Simulation summary

When Mg3SbP [No. 18] is calculated with r²SCAN+rVV10, the enthalpy of formation is -0.6 eV per atom.